First-principles data

r2SCAN meta-GGA gives Zr4InPN2 (P-6m2) a cell volume per atom of 16.4 A^3/atom. PET-OMat-S (machine-learned potential) predicts that neutral interstitial germanium in tetragonal SrMgIrGe2 (I-4m2, No. 119) (pure-element reservoirs, 25-atom supercell) (remark: doubtful: the cell, or its vacuum, may be too small for this result) has a ΔEf of 1.41 eV. r2SCAN meta-GGA gives BaSrPt10 (Pmmm) a cell volume per atom of 19.0 A^3/atom. r2SCAN with HSE06 band edges gives an oxygen monovacancy in inverse spinel magnesium gallium oxide (P4122, No. 91) (defect on 8d at 0.01, 0.26, 0.75, under the growth conditions where it forms most easily) (remark: further charges may be stable) an energy of defect formation with the Fermi level at the gap centre of 0.86 eV. r2SCAN+U predicts that NpO2Cl2 (Pnma) has a 6d orbital population per Np atom (occupied states) of 1.7, an occupied Np 6d band center relative to the valence band maximum of -3.25 eV, a 5f orbital population per Np atom (occupied states) of 3.7, an occupied Np 5f band center relative to the valence band maximum of -1.81 eV, a 2p orbital population per O atom (occupied states) of 4.2 and an occupied O 2p band center relative to the valence band maximum of -3.20 eV. r2SCAN meta-GGA gives monoclinic Ta4Nb3W2 (C2/m, No. 12) a color coordinate L* of 77, a CIELAB a* of 0.00, a b* of 1 and a C* (CIELAB color) of 1. HSE06 hybrid DFT predicts that TiHfNiAu (P4mm) has a calculated electronic band gap of 0.00 eV. r2SCAN meta-GGA predicts that SrNbO3 (Pnma) (at 300 K) has a Λ_median of heat-carrying phonons of 4.7 nm, a median group speed of heat-conducting phonon modes of 3.0 km s⁻¹ and a median τ of heat-carrying phonons of 1.8 ps. r2SCAN+U predicts that monoclinic Cs3CaCu2F9 (C2, No. 5) has a 5p orbital population per Cs atom (occupied states) of 5.9, an occupied Cs 5p band center relative to the valence band maximum of -4.95 eV, a 3d orbital population per Cu atom (occupied states) of 9.1, an occupied Cu 3d band center relative to the valence band maximum of -2.52 eV, a 2p orbital population per F atom (occupied states) of 5.8 and an occupied F 2p band center relative to the valence band maximum of -1.92 eV. r2SCAN meta-GGA gives SrSc2Si3O10 (P21/m) an elastic stiffness constant C44 of 50.3 GPa, an elastic stiffness constant C55 of 68.2 GPa, an elastic stiffness constant C66 of 58.5 GPa, an elastic stiffness constant C15 of -13.5 GPa, an elastic stiffness constant C25 of 11.5 GPa and an elastic stiffness constant C35 of -16.2 GPa. DFT (PBEsol) gives tetragonal Ta2NbIn (P4/mmm, No. 123) (with the lattice vectors of Zr2NbIn) (remark: doubtful) an average Fermi velocity of 3.369 10⁵ m/s, an unscreened plasma frequency along c of 2.466 eV and a ρλ figure of merit for c-axis transport of 34.08 10⁻¹⁶ Ω m². r2SCAN shifted to the HSE06 gap gives monoclinic K2HgTiO4 (C2, No. 5) a zero-frequency electronic refractive index of 1.85, a high-frequency dielectric constant of 3.41, a refractive index n (λ = 589 nm) of 1.89, a double refraction at long wavelengths of 0.154, a Δn at 589 nm of 0.166 and an Abbe coefficient of 31.